Simulation summary

Compound	Space group	Theory	Interband contribution to ε_2 at 0.5 eV	Interband contribution to ε_2 at 0.75 eV	Interband contribution to ε_2 at 1 eV	Interband contribution to ε_2 at 1.25 eV	Interband contribution to ε_2 at 1.5 eV	Interband contribution to ε_2 at 2 eV
Sr4In5Ge2	P2/m	r²SCAN	38	33	25	26	20	15